First-principles data

In5PtPd4 in P4/mmm / DFT-r2SCAN / energy above hull 43 meV/atom / cohesive energy 3.96 eV/atom / states at Fermi level 0.31 per eV per atom / unenhanced Sommerfeld coefficient 7.3 mJ/(mol K²) / density 11.35 g/cm³ / formation energy with spin-orbit coupling -0.538 eV/atom
RhMn5Ti6 in Immm / DFT-r2SCAN / energy above hull 6 meV/atom / cohesive energy 4.41 eV/atom / states at Fermi level 0.65 per eV per atom / unenhanced Sommerfeld coefficient 18.4 mJ/(mol K²) / density 6.70 g/cm³
Ir2Ni3Fe in P-1 / DFT-r2SCAN / energy above hull 65 meV/atom / cohesive energy 5.51 eV/atom / states at Fermi level 1.10 per eV per atom / unenhanced Sommerfeld coefficient 15.60 mJ/(mol K²) / density 14.03 g/cm³ / formation energy with spin-orbit coupling -0.036 eV/atom
La3AsNS in P21/m / r2SCAN+rVV10 / energy above hull 126 meV/atom / cohesive energy 5.80 eV/atom / states at Fermi level 0.36 per eV per atom / unenhanced Sommerfeld coefficient 5.16 mJ/(mol K²) / density 5.44 g/cm³
CuPtCo5 in I4mm / PBEsol+DMFT / electronic heat capacity coefficient γ 121.45 mJ/(mol K²)
Ru2MgSb in Fm-3m / DFT-r2SCAN / energy above hull 39 meV/atom / cohesive energy 4.45 eV/atom / states at Fermi level 0.35 per eV per atom / unenhanced Sommerfeld coefficient 3.24 mJ/(mol K²) / density 9.47 g/cm³ / formation energy with spin-orbit coupling -0.228 eV/atom
Ir3Tm5 in P63/mcm / DFT-r2SCAN (remark: 4f levels left out) / energy above hull 45 meV/atom / states at Fermi level 0.48 per eV per atom / unenhanced Sommerfeld coefficient 9.04 mJ/(mol K²) / density 13.43 g/cm³ / formation energy with spin-orbit coupling -0.944 eV/atom
NbNiTe in P3m1, keeping the NiSbTe lattice / PBEsol+DMFT / electronic heat capacity coefficient γ 30.39 mJ/(mol K²)